Cu3Au-type Pt3Pb (start: r²SCAN) was studied in G₀W₀@r2SCAN, where its quasiparticle residue Z_F at the Fermi surface in G₀W₀ starting from r2SCAN equals 0.70, its reduction in band dispersion at E_F by G₀W₀ corrections to r²SCAN equals 3 % and its occupied band width W_occ (G0W0 starting from r²SCAN) equals 8.30 eV.

Within G₀W₀@r2SCAN, zirconium nitride in P6_3/mmc, hexagonal (start: r²SCAN) is found to have a quasiparticle residue Z_F at the Fermi surface in G₀W₀ starting from r2SCAN of 0.72, a reduction in band dispersion at E_F by G₀W₀ corrections to r²SCAN of 0.00 % and an occupied band width W_occ (G0W0 starting from r²SCAN) of 7.75 eV.